DFT results

formula; space group; functional; temperature coefficient of the phonon-limited resistivity at 300 K (r2SCAN, with any spin-orbit correction) [% per K]
NaHgIn4; Cmmm; Ziman's formula (on r²SCAN's electron-phonon coupling, with PBEsol's spin-orbit correction); 0.337